Within PBE, pyrite-type TiO2 is found to have a cell volume V (12 atoms) of 117.3 Å³.

intermetallic Ba2Zn2Al (Immm) was studied in PBEsol, where its conventional cell volume equals 286.1 Å³ and its number of atoms in the cell equals 10.

intermetallic Fe2Co (P-3m1) was studied in r2SCAN, where its unit cell volume (6 atoms) equals 68.52 Å³.

Within r2SCAN, Ag7VF12 (R-3) is found to have a cell volume (hexagonal axes, Z = 3) of 902.4 Å³.

Within r2SCAN, the sodium protactinium tantalum nitride Na3Pa2TaN6 (C2/m) is found to have a cell volume V of 342.5 Å³, a number of atoms in the cell of 24 and a volume per atom of 14.27 Å³.

Within r2SCAN, intermetallic Pt3Zn2Ga (P-3m1) is found to have a volume of the conventional unit cell (6 atoms) of 86.16 Å³.

Within GFN1-xTB (tight binding), NbWS2Se2 (Pm) is found to have a unit cell volume of 209.6 Å³ and a number of atoms in the cell of 12.

Within MS0, the hafnium tantalum tungsten carbide HfTaW2C4 (Cmmm) is found to have a cell volume (16 atoms) of 174.0 Å³.

the strontium gold arsenide SrAuAs (P63/mmc) was studied in PBEsol, where its conventional cell volume equals 144.4 Å³ and its number of atoms in the cell equals 6.

ScPO4 (P2/c) was studied in SevenNet-l3i5+D3(BJ) (machine-learned potential), where its cell volume V equals 113.0 Å³ and its number of formula units Z equals 2.

Within PBEsol, the francium cesium titanium chloride FrCsTiCl6 (F-43m) is found to have a unit-cell volume (36 atoms) of 1085 Å³ and a volume per atom of 30.13 Å³.

Within LDA, K2TaNbO6 (I4mm) is found to have a volume of the unit cell of 246.8 Å³ and a number of formula units Z of 2.

Sr2ZnCd3Ge2Si2 (C2) was studied in PET-OMAD-S (machine-learned potential), where its conventional cell volume equals 431.7 Å³ and its number of atoms in the cell equals 20.

wurtzite CdSe (P63mc) was studied in TPSS, where its conventional cell volume equals 119.0 Å³ and its number of atoms in the cell equals 4.

Within HSE06, TiNb2Pt (Ama2) is found to have a cell volume (Z = 4) of 265.8 Å³ and a volume per atom of 16.61 Å³.

Within r2SCAN+rVV10, the cesium indium bromide Cs2In3Br9 (P-3m1) is found to have a volume of the conventional unit cell (14 atoms) of 465.1 Å³.

Within r2SCAN, the sodium gadolinium sulfide NaGd4S5 (Immm) is found to have a unit cell volume (Z = 2) of 440.6 Å³.

orthorhombic CsPbBr3 (Pnma) was studied in SCAN, where its volume of the conventional unit cell equals 754.8 Å³, its number of formula units Z equals 4 and its volume per atom equals 37.74 Å³.

Cd3SbClI2 (Pm) was studied in HSE06, where its volume of the unit cell equals 276.0 Å³ and its number of formula units Z equals 1.

melilite-type Sr2MgSi2O7 was studied in PBEsol, where its volume of the unit cell (Z = 2) equals 330.2 Å³.

Within AM05, the lithium titanium iridium silicide LiTiIrSi (F-43m) is found to have a unit cell volume (16 atoms) of 207.9 Å³.

In7P5As2 (R3m) was studied in PBEsol, where its unit-cell volume (hexagonal axes) equals 1099 Å³ and its number of formula units Z equals 3.

Within r2SCAN+rVV10, intermetallic CaLaNiCu (Amm2) is found to have a unit cell volume of 182.4 Å³, a number of atoms in the cell of 8 and a volume per atom of 22.80 Å³.

Within MS-PBEl, the strontium bismuth indium oxide SrBi2In2O7 (R32) is found to have a unit cell volume (hexagonal axes, 36 atoms) of 741.7 Å³.